Computed values

Compound; Symmetry; Method; Remark; Hole conductivity effective mass (directional harmonic mean) [m_0]
monoclinic HfSnO4 (hafnium tin oxide); Pm; TASK; doubtful: the cells may differ in a second way, such as a distortion that only some of them made, so their differences needn't come from the stated change; 1.426